DFT results

- LuCuOS (space group P4/nmm): r2SCAN meta-GGA conventional cell volume (8 atoms) 116.4 Å³
- BaSr3O4 (space group Pm-3m): DFT (PBEsol) conventional cell volume (8 atoms) 143.6 Å³
- rock-salt SrS (space group Fm-3m): DFT-LDA conventional cell volume 205.6 Å³, number of formula units Z 4
- Mg2CdZnTe4 (space group P3m1): DFT (PBEsol) conventional cell volume 257.5 Å³, number of formula units Z 1
- zinc-blende GeC (space group F-43m): GFN1-xTB (tight binding) conventional cell volume 99.36 Å³, number of formula units Z 4, volume per atom 12.42 Å³
- Mg2HfZrO6 (space group Fm-3m): DFT (PBEsol) conventional cell volume (40 atoms) 535.5 Å³, volume per atom 13.39 Å³
- cobalt(II) chromate (CoCrO4) (space group F-43m): r2SCAN+U conventional cell volume (24 atoms) 548.4 Å³, volume per atom 22.85 Å³
- Heusler Co2TiGa: r2SCAN meta-GGA conventional cell volume (Z = 4) 196.8 Å³
- HBr2 (space group C2/m): r2SCAN+rVV10 conventional cell volume (12 atoms) 297.0 Å³
- 2H-gold: SevenNet-0 (machine-learned potential) conventional cell volume 36.31 Å³, number of atoms in the cell 2
- Ta2O5 (space group C2/m): DFT (PBEsol) conventional cell volume (Z = 2) 250.8 Å³
- BaSrSnTe3 (space group C2): DFT (PBEsol) conventional cell volume 889.3 Å³, number of formula units Z 4